First-principles data

We ran r2SCAN+U on MnSbO4 [No. 60] and found that its formation energy is -1.82 eV/atom.
When C14H11ClO2 [P-1] is calculated with r2SCAN+rVV10, the hole mass (along b) is 7.9 m_e.
When SnCoCl5F [No. 1] (at 2 gigapascals) is calculated with HISS, the calculated band gap is 4.45 eV.
When Pb2O3 [R-3] is calculated with DFT (r2SCAN), the nearest neighbours (Pb–O) is 2.18 Å.
When Ga5Ag3 [No. 25] is calculated with DFT (r2SCAN), the calculated band gap is 0.00 eV.
We ran DFT (r2SCAN) on Zr3NbZn2 [P4/mmm] and found that its volume is 19.1 Å³/atom.
We ran HSE06 with spin–orbit coupling on GaSr2GeN [No. 11] and found that its undoped conductivity over relaxation time (third, 300 K) is 3.9e-05 ×10¹⁸ per Ω m s, its undoped conductivity over relaxation time (third, 600 K) is 0.014 ×10¹⁸ per Ω m s and its undoped conductivity over relaxation time (third, 900 K) is 0.12 ×10¹⁸ per Ω m s.
We ran DFT (r2SCAN) on Cs2CdHgSb2 [P-6m2] (on the lattice of Rb2CdHgSb2) and found that its density of states within about 0.2 eV of the Fermi level is 0.036 states/eV per atom.
We ran r2SCAN+rVV10 on rocksalt barium sulphide and found that its vibrational free energy (50 K) is 24 meV/atom, its vibrational free energy (100 K) is 19 meV/atom, its vibrational free energy (200 K) is -5 meV/atom, its vibrational free energy (298 K) is -40 meV/atom, its vibrational free energy (600 K) is -192 meV/atom and its vibrational free energy (1000 K) is -453 meV/atom.
We ran DFT (r2SCAN) on Ga2RhNiCa [No. 119] and found that its electrons per atom (filled shells, Ga 4p) is 2.5 and its band centre from the Fermi level (filled shells, Ga 4p) is -2.79 eV.
When Y3As2Bi(10-10) surface [No. 164] (7.2-Å-thick slab) is calculated with r2SCAN+SOC, the calculated band gap is 0.34 eV.
We ran DFT (r2SCAN) on ZrCaN2 [No. 166] and found that its magnetic moment is 0.00 μB/atom.
When WErC2 [No. 62] is calculated with DFT (r2SCAN), the elastic constant (C44) is 128 GPa, the elastic constant (C55) is 145 GPa and the elastic constant (C66) is 132 GPa.
We ran r2SCAN+rVV10 shifted to the HSE06 gap on C8H12BGaIN4S2 [No. 12] and found that its onset of direct absorption at 1 per μm is 3.52 eV, its calculated onset above band gap is 0.13 eV, its onset of direct absorption at 10 per μm is 3.70 eV, its direct absorption at 589 nm is 0.00 per μm and its efficiency of an ideal solar cell 0.5 μm thick by direct absorption is 1.1 %.
We ran DFT (r2SCAN) on Ba3Pt2In9 [Immm] and found that its electrons per atom (filled shells, Ba 5p) is 5.9, its band centre from the Fermi level (filled shells, Ba 5p) is -13.85 eV, its electrons per atom (filled shells, Pt 5d) is 9.2, its band centre from the Fermi level (filled shells, Pt 5d) is -2.96 eV, its electrons per atom (filled shells, In 5s) is 1.2 and its band centre from the Fermi level (filled shells, In 5s) is -5.59 eV.
We ran DFT (r2SCAN) on Sr2Ag3Zn4Al [P-4m2] and found that its states at the Fermi level is 0.52 per eV per atom.
When V2GdEuO8 [No. 119] is calculated with DFT (r2SCAN), the energy above hull is 3 meV/atom, the cohesive energy is 6.30 eV/atom and the density is 5.39 g/cm³.
When SnAlMg6 [No. 123] is calculated with DFT (r2SCAN), the absorption of a small sphere in water (400 to 700 nm) is 7.5 μm²/μm³ and the absorption of a small sphere in water (700 to 1350 nm) is 2.8 μm²/μm³.
When Sn2ZnSr [No. 11] is calculated with DFT (r2SCAN), the wavelength (dip in reflectance) is 580 nm and the reflectance (dip in reflectance) is 47 %.
When the (101) surface of La2TiO5 [Pnma] (ending in O over Ti) is calculated with DFT (r2SCAN), the surface energy is 1.02 J/m2.
We ran r2SCAN+D3(BJ) on GeCu2O4 [No. 15] (under uniaxial strain of +1.2% in the [100] direction) and found that its magnetic moment is 0.00 μB/atom.
We ran r2SCAN+rVV10 on half-Heusler BiNiPr(110) surface (nonmagnetic calculation) and found that its surface energy is 1.28 J/m2.
We ran r2SCAN+rVV10 shifted to the HSE06 gap on DyPbTlCl6 [No. 163] and found that its refractive index at long wavelengths is 1.87, its electronic permittivity is 3.48, its refractive index at 589 nm is 1.92, its birefringence at long wavelengths is 0.051, its birefringence at 589 nm is 0.056 and its Abbe number is 25.
We ran r2SCAN+rVV10 on Be2TeSe [No. 115] and found that its density is 4.74 g/cm³, its energy above competing phases is 42 meV/atom and its cohesive energy is 3.91 eV/atom.
When CuBiSrS3 [No. 62] is calculated with DFT (r2SCAN), the bulk modulus is 52 GPa.
We ran r2SCAN+rVV10 with HSE06 band edges on Fd-3m La2Zr2O7(110) on F-43m SiC(110) and found that its valence offset (film less substrate) is -1.39 eV and its conduction offset (film less substrate) is 1.93 eV.
When Pd5Cu3 [Cmmm] is calculated with DFT (r2SCAN), the electrons per atom (filled shells, Pd 4d) is 9.4, the band centre from the Fermi level (filled shells, Pd 4d) is -2.62 eV, the electrons per atom (filled shells, Cu 3d) is 9.8 and the band centre from the Fermi level (filled shells, Cu 3d) is -2.14 eV.
As measured, GaP0.5As0.5 (alloy, F-43m) has a thermal conductivity of 0.14 W/(cm K) (polycrystal, 273 K, Te-, Se- or Si-doped, n = 2-4e18 cm-3). When Ga2PAs [C2/m] is calculated with DFT (r2SCAN), the lowest optical phonon at the zone centre (negative if imaginary) is 61.98 cm⁻¹, the mean lattice thermal conductivity at 300 K is 26.58 W/(m K) and the mean lattice thermal conductivity at 300 K with a single isotope of each element is 27.15 W/(m K).
We ran HSE06 with spin–orbit coupling on p-type carriers in strontium titanium oxide (SrTiO3) [No. 99] and found that its highest power factor over relaxation time (300 K) is 30 ×10¹⁰ W/(m K² s), its highest power factor over relaxation time (600 K) is 65 ×10¹⁰ W/(m K² s) and its highest power factor over relaxation time (900 K) is 91 ×10¹⁰ W/(m K² s).
When Y2P4O13(110) surface [No. 20] (O (out of YPO2) termination above O, YPO (out of YPO2) and O) is calculated with DFT (r2SCAN), the calculated gap at face is 5.26 eV.
We ran r2SCAN+rVV10 shifted to the HSE06 gap on C8H12HgN2S2 [No. 15] and found that its refractive index at long wavelengths is 1.99, its electronic permittivity is 3.95, its refractive index at 589 nm is 2.10, its birefringence at long wavelengths is 0.257, its birefringence at 589 nm is 0.395 and its Abbe number is 9.7.
We ran r2SCAN+rVV10 shifted to the HSE06 gap on SrBaAsI [No. 160] and found that its refractive index at long wavelengths is 2.37, its electronic permittivity is 5.62, its refractive index at 589 nm is 2.81, its birefringence at long wavelengths is 0.010, its birefringence at 589 nm is 0.118 and its onset of direct absorption at 1 per μm is 2.05 eV.